First-principles data

Ga$_3$Al$_2$Sb$_5$ (C2); optB86b-vdW (remark: doubtful: it includes the strain energy of another functional's geometry); formation enthalpy -0.13 eV atom⁻¹
Bi$_2$TeSe$_5$ (P1); r2SCAN+rVV10; formation enthalpy -0.26 eV atom⁻¹